Calculated properties

- tetragonal S₄SiZn₂ (I4̄): DFT-r2SCAN mean atomic volume 20 Å^3/atom
- Cu3Au-type InNi₃, -1% strain applied along the [110] axis: DFT-r2SCAN mean atomic volume 13 Å^3/atom